DFT results

With r2SCAN+rVV10, we obtain for InPS4 (space group No. 12) a cell volume V of 546.7 Å³ and a number of formula units Z of 4. With vdW-DF-cx, we obtain for HfAl (space group No. 123) a cell volume (2 atoms) of 36.55 Å³. Calculations on TaNiAl (space group Imma) with optPBE-vdW yield a unit cell volume (Z = 4) of 170.3 Å³. With r²SCAN, we obtain for TiFeOsGe (space group No. 216) a cell volume of 209.8 Å³ and a number of formula units Z of 4. Calculations on InIr (space group No. 221) with PW91 yield a cell volume V (2 atoms) of 34.35 Å³. Calculations on SrCaRu2Si2 (space group P4mm) with HSEsol yield a cell volume V of 126.5 Å³ and a number of atoms in the cell of 6. With LDA+SOC, we obtain for Mg4Pt2Ag (space group No. 166) a cell volume (hexagonal axes, 21 atoms) of 360.2 Å³ and a volume per atom of 17.15 Å³. With r2SCAN+D3(BJ), we obtain for SnGe7As8Se8 (space group No. 3) a unit cell volume of 628.0 Å³ and a number of formula units Z of 1. Calculations on Al6PAs5 (space group No. 6) with r²SCAN yield a conventional cell volume of 269.3 Å³, a number of atoms in the cell of 12 and a volume per atom of 22.45 Å³. Calculations on Al2AsSb (space group C222) with PET-OMat-S (machine-learned potential) yield a volume of the unit cell of 640.3 Å³ and a number of formula units Z of 6. Calculations on Ir2TlSn2 (space group No. 164) with PET-OMat-S (machine-learned potential) yield a cell volume of 104.6 Å³ and a number of formula units Z of 1. Calculations on MgZrZn (space group No. 129) with PBEsol yield a conventional cell volume (6 atoms) of 114.5 Å³ and a volume per atom of 19.08 Å³.